{"compound": "zincblende CaO", "method": "DFT (LDA)", "ΔE_f [eV/atom]": -3.09, "experiment": "CaO (rock-salt, Fm-3m): formation enthalpy -151.9 kcal/mol (298 K)"}